Computed values

Zr2Se3Te (Cm, monoclinic), 2D form, 1 ML by rVV10 => cleavage energy 0.4 J/m^2